r2SCAN+U and HSE06 run on FeTiO3 (Cc) finished: C46 = 8.2 GPa
r2SCAN run on magnesium hydroxyfluoride (Pnma, No. 62) finished: C44 = 37.2 GPa, C55 = 48.6 GPa, C66 = 58.7 GPa
r2SCAN+rVV10 run on SrZn2Bi2 intermetallic (P-3m1, No. 164) (remark: elastically unstable) finished: C11 = 78.4 GPa, C12 = 28.2 GPa, C13 = 26.2 GPa, C33 = 68.6 GPa, C44 = -0.6 GPa, C14 = 0.2 GPa
r2SCAN run on Cu2GeO3 (Cc) finished: C44 = 32.3 GPa, C55 = 32.9 GPa, C66 = 29.5 GPa, C15 = 7.1 GPa, C25 = -2.8 GPa, C35 = -3.3 GPa